[r2SCAN] Zr3NiO [Cmcm]: r2SCAN resistivity of a square wire of width 8 nm at 300 K, including any spin-orbit correction = 60.5 uOhm cm, Drude relaxation time at 300 K (r2SCAN, with any spin-orbit correction) = 6.8 fs, electrical resistivity due to phonon scattering at 77 K in the Ziman approximation, using r2SCAN with any correction for spin-orbit interaction = 10.81 uOhm cm, Drude plasma energy at the r2SCAN level, with any correction for the spin-orbit interaction = 3.29 eV, temperature coefficient of the phonon-limited resistivity at 300 K (r2SCAN, with any spin-orbit correction) = 0.364 % per K, r2SCAN electrical resistivity anisotropy ratio (max/min, including any SOC correction) = 1.72
[r2SCAN] Ti6N5 [C2/m]: r2SCAN resistivity of a square wire of width 8 nm at 300 K, including any spin-orbit correction = 52.4 uOhm cm, Drude relaxation time at 300 K (r2SCAN, with any spin-orbit correction) = 11.1 fs, electrical resistivity due to phonon scattering at 77 K in the Ziman approximation, using r2SCAN with any correction for spin-orbit interaction = 1.90 uOhm cm, Drude plasma energy at the r2SCAN level, with any correction for the spin-orbit interaction = 3.41 eV, temperature coefficient of the phonon-limited resistivity at 300 K (r2SCAN, with any spin-orbit correction) = 0.481 % per K, r2SCAN electrical resistivity anisotropy ratio (max/min, including any SOC correction) = 1.19